DFT results

compound & space group & theory & highest principal refractive index at 1550 nm \\
\hline
ordered In0.5Ga0.5N & Pmc21, #26 & r²SCAN with the gap of HSE06, with independent particles & 2.46 \\